hybrid DFT (HSE06) predicts that TiEuSiO₅ (space group #15) has a calculated direct band gap of 0.70 eV.
hybrid DFT (HSE06) gives Mn₂K₃GeCl₉ (space group #164) a calculated direct band gap of 4.13 eV.
DFT (r2SCAN) gives hafnium zinc silicide (HfZn₂Si) (space group #123) an average interband ε₂ between 800 and 2500 nm of 16.
r2SCAN+U predicts that FeCuAsO₆ (space group #15) (T = 600 K) has a lattice thermal conductivity κ_L of 5.5 W/m-K, an isotopically pure lattice thermal conductivity of 5.5 W/m-K, a lattice thermal conductivity κ_L for 100 nm grains of 4.5 W/m-K, a phonon thermal diffusivity D_ph of 1.4 mm²/s, an isochoric heat capacity Cv of 3.85 MJ/(m³ K) and an anharmonic phonon line width in % of frequency (heat-capacity-weighted average) of 2.8.
DFT (r2SCAN) gives the Hf-Zr-Fe-Al compound Hf₃Zr₃FeAl₂ (space group #189) a Curie–Weiss temperature of 263 K.
r2SCAN with HSE06 band edges predicts that a K atom occupying a Ba lattice site (K_Ba) in barium aluminum borate difluoride (BaAl(BO₃)F₂) (space group #190) (remark: further charges may be stable) has a zero-phonon energy for electron capture at a centre of charge 0 of 6.57 eV, a relaxation energy for electron capture in charge state 0 of 1.60 eV, a mean phonon energy of the q → q − 1 electron-capture transition with q = 0 of 91 meV, a lower bound on the Huang–Rhys factor S for electron capture in charge state 0 of 17.6, a classical energy barrier to non-radiative electron capture by the defect in charge state 0 of 3.86 eV and a PL band maximum ħω_max for radiative capture of a CBM electron in charge state 0 of 4.97 eV.
hybrid DFT (HSE06) predicts that interstitial H in Bi14O16(SeO4)5 (space group C2) has a (+/-) level relative to the valence band maximum of 2.24 eV and a (+/-) level's depth below the conduction band minimum of 1.61 eV.
r2SCAN+U shifted to the HSE06 gap predicts that strontium cobalt niobium oxide (Sr₃Co₂NbO₉) (space group #5) has a long-wavelength index of refraction of 2.88, an electronic contribution to the dielectric constant of 8.30, a n(589 nm) of 2.68, a birefringence Δn at long wavelengths of 0.818, a 589 nm birefringence of 1.305 and an E_onset (direct absorption, α = 1/μm) of 1.23 eV.